Computed values

We ran r2SCAN+rVV10 on ZrSeS2 (space group P21/m) and found that its electrons per atom (filled shells, Zr 4d) is 2.8, its electrons per atom (filled shells, Se 4p) is 4.6, its band centre from the valence band top (filled shells, Se 4p) is -2.60 eV, its electrons per atom (filled shells, S 3p) is 4.3 and its band centre from the valence band top (filled shells, S 3p) is -3.68 eV.